DFT results

r2SCAN+rVV10 gives NaInS2 in P2/m a unit cell volume (Z = 5) of 409.2 Å³.